We ran r2SCAN+U on LaMnTeO6 [C2/c] and found that its spin splitting between the valence band edges is 1.69 eV and its opposite-spin CBM relative to the overall CBM is 1.03 eV. We ran r²SCAN on Na4PaU3N8 [R-3m, No. 166] and found that its spin splitting between the valence band edges is 0.17 eV and its opposite-spin CBM relative to the overall CBM is 0.17 eV.